First-principles data

Sr2Au4AgSn3 (P-4m2)
functional: r²SCAN
unit cell volume: 246.0 Å³
number of atoms in the cell: 10
volume per atom: 24.60 Å³

Nb2W4Si5 (Ibam)
functional: r²SCAN
unit cell volume: 643.7 Å³
number of formula units Z: 4

WReO6 (P4/mbm)
functional: GGA-PBEsol
unit cell volume (Z = 2): 215.8 Å³
volume per atom: 13.49 Å³

zinc-blende GaP (F-43m)
functional: GGA-PBE
unit cell volume (Z = 4): 166.9 Å³

AuAg (R-3m)
functional: r2SCAN+D3(BJ)-ATM+SOC
unit cell volume (hexagonal axes): 102.5 Å³
number of formula units Z: 3

KNaPdH4 (I-4m2)
functional: r²SCAN
unit cell volume (Z = 2): 221.4 Å³

Ru5Rh (Cm)
functional: r²SCAN
unit cell volume (12 atoms): 162.2 Å³

orthorhombic CuGeO3
functional: MACE-MPA-0+D3(BJ) (machine-learned potential)
remark: not the ground state
unit cell volume: 120.3 Å³
number of atoms in the cell: 10
volume per atom: 12.03 Å³